crystal & space group & theory & electron effective mass [m_0] \\
\hline
C4H15B11Br6Ge & P-1 & rVV10 & 0.97 \\
ZnWO4 & P21/c & r2SCAN meta-GGA & 0.55 \\